Computed values

formula & symmetry & functional & N K-edge XLD [Mb] & E_CBM − E_peak for the first N K-edge XANES peak (BSE) [eV] \\
\hline
orthorhombic ordered Ga₀.₅Al₀.₅N & Pna2₁, orthorhombic & BSE on r²SCAN & 2.17 & -1.1 \\